Bi2SbTe (space group R-3m); r²SCAN+rVV10; ρλ figure of merit along the worst transport axis: 8.63 ×10⁻¹⁶ Ω m²
monoclinic Pt$_{3}$PdGe$_{4}$ (space group Pm, No. 6); r²SCAN; unscreened free-carrier plasma energy ħω_p: 4.48 eV; minimum principal-axis bare plasma energy ħω_p,min: 4.04 eV; lowest plasmon frequency: 18.31 eV; α$_{s}$ (opaque sample): 45 %; fraction of daylight transmitted by a 10-nm-thick film: 20 %; hyperbolic bandwidth: 0.00 eV
orthorhombic Rh$_{13}$Cr$_{3}$ (space group Amm2, No. 38), 16 GPa; SevenNet-l3i5 (machine-learned potential); cell volume per atom: 13.1 Å^3/atom
hexagonal GaTe (space group P63/mmc); r²SCAN+rVV10; E$_{form}$: -0.41 eV atom⁻¹; vs lab value: GaTe (C2/m): formation enthalpy -78 kJ/mol (298 K, calorimetry)
monoclinic Mg$_{2}$BN$_{2}$Br (space group C2/c, No. 15); GGA-PBEsol (remark: without LO-TO splitting); ω$_{max}$(Γ): 1733 1/cm
tetragonal AgRu$_{4}$MoNb$_{2}$ (space group P4/mmm, No. 123), under biaxial strain of -3% in the (001) plane; rSCAN; density of electronic states g(E) within roughly 0.2 eV on either side of the Fermi level: 0.799 states/eV per atom
tetragonal ScSrGe (space group I4/mmm, No. 139), spin polarisation off; r²SCAN; E$_{form}$: -0.70 eV atom⁻¹
interface between RuAl(110) and B-terminated W$_{2}$B(001) (CuAl2 type); r²SCAN+rVV10; work of interfacial separation per unit area: 4.27 J/m2; min(W$_{sep}$, 2γ_metal): 4.27 J/m2; contact angle θ: 55 deg; equilibrium interfacial distance d$_{0}$: 1.60 Å
orthorhombic Ta$_{3}$N$_{5}$, Cl incorporated on the N sublattice, site (0, 0.05, 0.12), multiplicity 8, Wyckoff letter f; DD-RSH-CAM (remark: further charges may be stable); (2+/1+) CTL above the VBM: 2.34 eV; (2+/1+) CTL below the CBM: 0.01 eV; (1+/0) CTL above the VBM: 2.35 eV; (1+/0) CTL below the CBM: 0.00 eV
tetragonal In$_{2}$Hf (space group P4/mmm, No. 123); rVV10; E$_{form}$: -0.05 eV atom⁻¹
monoclinic Cs$_{4}$GeTe$_{6}$ (space group P2$_{1}$/c, No. 14); r²SCAN+rVV10; number of electrons in occupied 5p states per Cs atom: 6.0; cesium 5p band centre (filled states only, valence band top at zero): -8.54 eV; number of electrons in occupied 4s states per Ge atom: 1.4; germanium 4s band centre (filled states only, valence band top at zero): -9.07 eV; number of electrons in occupied 4p states per Ge atom: 2.5; number of electrons in occupied 5s states per Te atom: 1.8
monoclinic ZnBa$_{4}$O (space group C2/m, No. 12); r²SCAN; largest local moment: 0.06 μ_B; magnetisation μ$_{0M}$: 0.00 T; magnitude of the spin polarization at the Fermi level: 0.00 %
cubic RhCoMnSi (space group F$\bar{4}$3m, No. 216); r²SCAN; elastic stiffness constant C$_{11}$: 312 GPa; elastic stiffness constant C$_{12}$: 178 GPa; elastic stiffness constant C$_{44}$: 123 GPa
matlockite-type BiOBr; GW (G0W0 from r²SCAN); calculated minimum direct band gap: 3.91 eV; quasiparticle renormalization factor Z at the VBM: 0.78; Z$_{CBM}$: 0.82; calculated E$_{g}$^SOC: 3.19 eV; calculated spin-orbit-corrected direct band-gap energy: 3.51 eV; vs lab value: smallest direct gap 3.0 eV (293 K, optical absorption), band gap 2.87 eV
a-Hf$_{18.9}$La$_{14.8}$Al$_{4.2}$O$_{54.1}$N$_{8.1}$; r²SCAN+rVV10 (remark: a learned potential made the glass); electronic dielectric constant: 4.50; ε$_{s}$: 23.7
rhombohedral Ga$_{2}$La$_{2}$Te (space group R$\bar{3}$m, No. 166); r²SCAN+rVV10; number of electrons in occupied 5d states per La atom: 2.1; number of electrons in occupied 4f states per La atom: 0.1; normalized first moment of the occupied La 4f projected density of states about E$_{F}$: -1.88 eV; number of electrons in occupied 4s states per Ga atom: 1.0; normalized first moment of the occupied Ga 4s projected density of states about E$_{F}$: -6.41 eV; number of electrons in occupied 4p states per Ga atom: 2.2
hcp Y (space group P63/mmc), (0001) surface; r²SCAN+rVV10; E$_{surf}$: 1.22 J/m2
orthorhombic VLaO$_{3}$ (space group Imma, No. 74); r²SCAN+U; electron effective mass along the c axis: 1.9 m₀; electron effective mass along [100]: 2.7 m₀
triclinic Bi$_{2}$O$_{5}$S (space group P1, No. 1), mobile electrons; r²SCAN + SOC; Seebeck coefficient α for a doping density of 1e+18/cm³ at 900 K: -643 μV/K; Seebeck coefficient α for a doping density of 1e+19/cm³ at 900 K: -445 μV/K; Seebeck coefficient α for a doping density of 1e+20/cm³ at 900 K: -256 μV/K; Seebeck coefficient α for a doping density of 1e+21/cm³ at 900 K: -108 μV/K
Ni8CrGe8Te7O48 (space group P312); r²SCAN+U; largest local moment: 1.75 μ_B; magnetisation μ$_{0M}$: 0.00 T; FM stabilisation energy against the most favourable competing order: -5 meV per magnetic atom
rhombohedral CeRbTe$_{2}$ (space group R$\bar{3}$m, No. 166); r²SCAN+rVV10; frequency of the highest phonon mode: 158 1/cm; ω$_{LO}$,max at Γ: 158 1/cm; average phonon wavenumber: 88 1/cm; θ$_{D}$ (from mean phonon frequency): 169 K; largest gap in the vibrational density of states (VDOS): 0 1/cm; vibrational energy at 0 K: 16.3 meV per atom
MgZr3O (space group Pm-3m); WC; softest optical mode frequency at q = 0 (negative if unstable): 74.14 1/cm
monoclinic Ga$_{2}$Ir$_{2}$Sr$_{2}$B (space group C2/m, No. 12); r²SCAN; bulk modulus B$_{0}$: 54 GPa
hexagonal Sn$_{3}$Ti$_{2}$Hf$_{3}$ (space group P6$_{3}$/mcm, No. 193); r²SCAN; calculated electronic band gap: 0.00 eV
monoclinic Ta$_{5}$ZrC$_{6}$ (space group C2/m, No. 12); r²SCAN; unscreened free-carrier plasma energy ħω_p: 6.86 eV; minimum principal-axis bare plasma energy ħω_p,min: 6.56 eV; lowest plasmon frequency: 23.37 eV; plasmonic FOM (−Re ε/Im ε) at 633 nm: 0.98; α$_{s}$ (opaque sample): 34 %; fraction of daylight transmitted by a 10-nm-thick film: 52 %
Ag6SeSF2 (space group P1); r²SCAN; E$_{form}$: -0.55 eV atom⁻¹
monoclinic Na$_{2}$BiAsO$_{7}$C (space group P2$_{1}$/m, No. 11); r²SCAN shifted to the HSE06 gap + SOC; index of refraction along b at a wavelength of 589 nm: 1.78; refractive index at 589 nm for light polarized at 34° to a: 1.79; n(589 nm) at 35° from c: 1.83
triclinic TeSe$_{3}$O (space group P1, No. 1); HSE06 + SOC; undoped thermopower at 900 K with ∇T along the direction of best electrical conduction: -637 μV/K; Seebeck coefficient α without doping (second most conductive axis, T = 900 K): 242 μV/K; intrinsic Seebeck coefficient along the least conductive principal axis at 900 K: -82 μV/K
monoclinic TiCr$_{2}$S$_{4}$(20$\bar{1}$) (space group C2/m, No. 12), top layer S, then Cr; r²SCAN; azimuthally averaged tensile surface stress: 0.9 N/m
monoclinic VCaF$_{5}$ (space group C2/c, No. 15); r²SCAN+U and HSE06; wavenumber of the highest-lying longitudinal polar phonon: 706 1/cm
monoclinic AlAu$_{6}$Zr$_{2}$ (space group C2/m, No. 12); r²SCAN; unscreened free-carrier plasma energy ħω_p: 3.60 eV; minimum principal-axis bare plasma energy ħω_p,min: 3.14 eV; lowest plasmon frequency: 12.16 eV; α$_{s}$ (opaque sample): 45 %; fraction of daylight transmitted by a 10-nm-thick film: 21 %; hyperbolic bandwidth: 0.00 eV
Hg3RbK2Bi2 (space group P3m1); r²SCAN; E$_{form}$: -0.27 eV atom⁻¹